First-principles data

r2SCAN gives La₂Pt₆Sn (C2/m, monoclinic) a mean Bader basin volume (La) of 19.9 Å³, a mean Bader basin volume (Pt) of 20.8 Å³ and a mean Bader basin volume (Sn) of 16.4 Å³.
r2SCAN predicts that HfFe4Sb (F-43m) has a mean Bader basin volume (Hf) of 13.9 Å³, a mean Bader basin volume (Fe) of 13.0 Å³ and a mean Bader basin volume (Sb) of 21.4 Å³.
r2SCAN gives alpha-BaZr(PO₄)₂ (C2/m, monoclinic) a mean Bader basin volume (Ba) of 25.7 Å³, a mean Bader basin volume (Zr) of 10.0 Å³, a mean Bader basin volume (P) of 2.8 Å³ and a mean Bader basin volume (O) of 16.8 Å³.
r2SCAN predicts that ZrTi4Zn (P4/mmm) has a mean Bader basin volume (Zr) of 22.7 Å³ and a mean Bader basin volume (Zn) of 19.5 Å³.